r2SCAN+rVV10 gives Ag2PbTe3 in Imm2 a unit cell volume of 406.8 Å³ and a number of formula units Z of 2. HSE12s predicts that SrMgZnN₂ in I4mm, tetragonal has a unit cell volume (10 atoms) of 161.3 Å³ and a volume per atom of 16.13 Å³. r2SCAN gives TaRh₃Si in P2/m, monoclinic a unit cell volume of 282.2 Å³ and a number of atoms in the cell of 20. PBEsol gives CdHgZn2S4 in I-4 a unit cell volume of 350.1 Å³ and a number of formula units Z of 2. r2SCAN gives V3Ni6Al in P21/m a unit cell volume (Z = 2) of 227.6 Å³ and a volume per atom of 11.38 Å³. vdW-DF3-opt2 gives rhombohedral SbI₃ in R-3, rhombohedral a unit cell volume (hexagonal axes, Z = 6) of 971.5 Å³. PET-OMat-S (machine-learned potential) gives HfZrN in Pmn2₁, orthorhombic a unit cell volume (6 atoms) of 95.08 Å³. r2SCAN+U predicts that Sr₂Co₂O₅ in I-42m, tetragonal has a unit cell volume of 244.4 Å³ and a number of formula units Z of 2. PBE gives Al6P5As in Cm a unit cell volume (24 atoms) of 526.8 Å³. HSE06 gives La₄Au₂O in I4/mmm, tetragonal a unit cell volume (Z = 2) of 379.5 Å³ and a volume per atom of 27.11 Å³. r2SCAN gives AgAsOSe in P2₁, monoclinic a unit cell volume of 338.1 Å³, a number of atoms in the cell of 16 and a volume per atom of 21.13 Å³. r2SCAN predicts that vacancy-ordered double perovskite Cs₂PtCl₆ in Fm-3m, cubic has a unit cell volume of 1098 Å³, a number of atoms in the cell of 36 and a volume per atom of 30.50 Å³. r2SCAN gives Mg₄CdHgZn₂Se₈ in Pm, monoclinic a unit cell volume (16 atoms) of 416.6 Å³ and a volume per atom of 26.04 Å³. PBEsol gives MnGa2O4 in Fd-3m a unit cell volume of 600.0 Å³ and a number of formula units Z of 8. rev-vdW-DF2 predicts that V₂Se₃SN₆Cl₄ in P1, triclinic has a unit cell volume of 303.7 Å³ and a number of formula units Z of 1. r2SCAN predicts that La₂Ni₂Ga in Immm, orthorhombic has a unit cell volume of 204.7 Å³ and a number of atoms in the cell of 10. r2SCAN+rVV10 gives Ag2BiGeO5 in P-1 a unit cell volume of 270.2 Å³ and a number of formula units Z of 2. r2SCAN gives CaFe₂SiP in I4mm, tetragonal a unit cell volume of 145.9 Å³ and a number of atoms in the cell of 10. r2SCAN+rVV10 predicts that MgMo₂Se₇ in P-3m1, trigonal has a unit cell volume (Z = 1) of 225.1 Å³ and a volume per atom of 22.51 Å³. r2SCAN gives Si₂AsPCl₂ in P3, trigonal a unit cell volume (18 atoms) of 518.9 Å³. r2SCAN predicts that TaNbW₂O₈ in Pm, monoclinic has a unit cell volume of 136.6 Å³ and a number of atoms in the cell of 12. r2SCAN+rVV10 predicts that TaZn3 in Pm-3m has a unit cell volume of 58.32 Å³ and a number of formula units Z of 1. r2SCAN gives CdHgSeTe in Pm, monoclinic a unit cell volume of 257.6 Å³ and a number of atoms in the cell of 8. r2SCAN predicts that Hf₄SiC₂P in P-6m2, hexagonal has a unit cell volume (8 atoms) of 122.6 Å³. r2SCAN gives Fe₂Co₃ in I4/mmm, tetragonal a unit cell volume of 113.0 Å³ and a number of atoms in the cell of 10. PBEsol gives Cd₃SSeTe in P3m1, trigonal a unit cell volume (6 atoms) of 172.2 Å³. r2SCAN+rVV10 predicts that SrGe4 in R-3m has a unit cell volume (hexagonal axes) of 725.7 Å³ and a number of formula units Z of 6. r2SCAN+rVV10 predicts that CdCu₂ in I4/mmm, tetragonal has a unit cell volume (Z = 2) of 84.92 Å³ and a volume per atom of 14.15 Å³. r2SCAN+U gives Cu₄ZnTa₂SbO₁₂ in P1, triclinic a unit cell volume (Z = 1) of 217.2 Å³. r2SCAN gives Na₂MgNpS₄ in P2/m, monoclinic a unit cell volume of 172.9 Å³ and a number of atoms in the cell of 8. LDA gives In4PAsSb2 in C2 a unit cell volume of 474.8 Å³ and a number of atoms in the cell of 16. r2SCAN+rVV10 predicts that RbLiCdS₂ in I-4m2, tetragonal has a unit cell volume of 237.5 Å³, a number of atoms in the cell of 10 and a volume per atom of 23.75 Å³.